Sc₂GaN₃ (I4/mmm, tetragonal); DFT-r2SCAN; cell volume (Z = 2) 130.8 Å³; volume per atom 10.90 Å³
Sc₂SbP (P6₃/mmc, hexagonal); rSCAN; cell volume 176.1 Å³; number of formula units Z 2
K2MnH6 (Fm-3m); DFT-PBE; cell volume 559.8 Å³; number of formula units Z 4
Ca₁₂Si₃GeO₄ (Pmm2, orthorhombic); DFT-PBEsol; cell volume 407.7 Å³; number of formula units Z 1
ordered In₀.₁₂₅Ga₀.₁₂₅Al₀.₇₅As (P1, triclinic); GFN1-xTB (tight binding); cell volume (16 atoms) 356.1 Å³; volume per atom 22.26 Å³
MnNi₆As (Fm-3m, cubic); DFT-r2SCAN; cell volume (32 atoms) 358.7 Å³
PdCoNi₅AgIn₄ (Pmm2, orthorhombic); DFT-r2SCAN (remark: doubtful); cell volume (12 atoms) 199.4 Å³; volume per atom 16.62 Å³
LaCu₄AsP₂ (P4/nmm, tetragonal); DFT-r2SCAN; cell volume (Z = 2) 255.0 Å³
TiRuIrAl (F-43m); r2SCAN+SOC; cell volume (16 atoms) 222.6 Å³; volume per atom 13.91 Å³
Ta2Sb5S12 (C2/m); r2SCAN+rVV10; cell volume (38 atoms) 895.7 Å³; volume per atom 23.57 Å³
Mg₃B₇ (P6/m, hexagonal); DFT-r2SCAN; cell volume 197.6 Å³; number of formula units Z 2; volume per atom 9.880 Å³
GdOs₂Si₂B (P4/mmm, tetragonal); DFT-PBE; cell volume (Z = 1) 91.38 Å³
Nb₈Rh (Fmmm, orthorhombic); DFT-PBEsol; cell volume 611.5 Å³; number of formula units Z 4
MgAgN (F-43m); PET-OMat-S (machine-learned potential); cell volume 168.4 Å³; number of formula units Z 4
Zn2VO4F (Pmn21); r2SCAN+rVV10; cell volume 269.9 Å³; number of formula units Z 2
Y₂PtCu₃Ga₄ (P-4m2, tetragonal); DFT-r2SCAN; cell volume 171.3 Å³; number of atoms in the cell 10; volume per atom 17.13 Å³
CsW₂O₆F (C2, monoclinic); r2SCAN+rVV10; cell volume 952.2 Å³; number of formula units Z 6; volume per atom 15.87 Å³
Zn₃SeTe₂ (Imm2, orthorhombic); TPSS; cell volume 319.6 Å³; number of atoms in the cell 12; volume per atom 26.64 Å³
mohite (dicopper tin trisulfide); DFT-r2SCAN; cell volume 480.0 Å³; number of formula units Z 4
NaMnH₃ (Pm-3m, cubic); SevenNet-0 (machine-learned potential) (remark: not the ground state); cell volume 45.44 Å³; number of atoms in the cell 5
KNpCl6 (R-3); r2SCAN+rVV10; cell volume (hexagonal axes) 677.8 Å³; number of atoms in the cell 24
Sr₂AuAs (Fm-3m, cubic); TM; cell volume 430.8 Å³; number of formula units Z 4
Tl3Ga9O2S13 (P-6); DFT-r2SCAN; cell volume (Z = 1) 599.4 Å³
HfI₂Br (Amm2, orthorhombic); PBE0; cell volume (Z = 4) 712.5 Å³; volume per atom 44.53 Å³